Computed values

| formula | symmetry | case | functional | CO adsorption energy (HSE06) [eV] |
|---|---|---|---|---|
| tetragonal Ga2SnTe | I-42d | (110) slab | the study of adsorption in HSE06 (starting from r2SCAN's structures) | -0.19 |